Simulation summary

Q: What does r2SCAN + spin-orbit coupling give for AgScP2Se6 (P-31c)?
A: The undoped Seebeck coefficient with scattering by density of states (900 K) is -195 μV/K.